First-principles data

Calculations on the ordered Mg0.5Cd0.5SnP2 (100) surface (space group I-4) with the study of adsorption in HSE06+D4 (starting from r²SCAN's structures) yield an energy of adsorption of oxygen from D4-corrected HSE06 of -0.24 eV, an energy of adsorption of sulfur from D4-corrected HSE06 of -1.19 eV and a ΔE_O* − ΔE_S* at the HSE06-D4 level of 0.953 eV.

Calculations on BaRhIn3 (space group Pnma) with r2SCAN yield a Ba 5p electron count per atom (filled states) of 5.9, an occupied Ba 5p band center relative to the Fermi level of -13.79 eV, a Rh 4d electron count per atom (filled states) of 8.5, an occupied Rh 4d band center relative to the Fermi level of -2.14 eV, an In 5s electron count per atom (filled states) of 1.2 and an occupied In 5s band center relative to the Fermi level of -5.40 eV.

Calculations on LuIrO4 (space group Pnma) with r2SCAN yield a calculated band gap Eg of 0.31 eV.

With HSE06, we obtain for Cs2TaCl6 (space group Fm-3m) a maximum absolute local magnetic moment on Ta (atomic-sphere integration) of 0.56 μB.